Calculated properties

Task: estimate the r2SCAN result for Na<sub>2</sub>CuNiF<sub>6</sub> (P2<sub>1</sub>/c, #14) (element: Na).
Answer: energy relative to competing phases after complete removal of sodium 18 meV per atom